Simulation summary

Na2BaNp2O7 (space group I4/mmm, tetragonal) by r2SCAN => Np spin moment magnitude (with SOC) 1.61 μ_B
C6H8Cl2N4O8 (space group P2_1/c, monoclinic) by r2SCAN+rVV10 => 2p orbital population per C atom (occupied states) 2.8, centroid of the occupied C 2p PDOS (E_VBM = 0) -5.11 eV, 1s orbital population per H atom (occupied states) 0.6, centroid of the occupied H 1s PDOS (E_VBM = 0) -7.71 eV, 2p orbital population per O atom (occupied states) 4.7, centroid of the occupied O 2p PDOS (E_VBM = 0) -3.20 eV
NiRuAl2 (space group Fm-3m, cubic) by r2SCAN => real part of the relative permittivity at 633 nm -0.25, optical dielectric constant (imaginary part, 633 nm) 15
kagome-staircase manganese orthovanadate, at 600 K by r2SCAN+U => frequency below which phonons contribute 50% of κL in 100 nm grains 69 cm^-1, frequency below which phonons contribute 90% of κL in 100 nm grains 220 cm^-1
zircon-type yttrium arsenate, As-on-Y antisite, in the growth that favours it most by r2SCAN with HSE06 band edges (remark: further charges may be stable) => energy of formation for net charge +2 with the electron chemical potential at the VBM -0.24 eV, energy of formation for net charge +1 with the electron chemical potential at the VBM 0.47 eV, energy of formation for net charge 0 with the electron chemical potential at the VBM 1.50 eV
ScTiTaO6 (space group P-31c, trigonal) by HSE06 => computed min. direct gap 4.769 eV, hole effective mass (harmonic mean over directions) 1.129 mₑ
NaSnP (space group R3m) by r2SCAN+rVV10 => modulus of elasticity in shear 14 GPa, elastic modulus (E) 37 GPa
Sc8C3OS4 (space group R-3m, rhombohedral) by r2SCAN => computed band gap 0.00 eV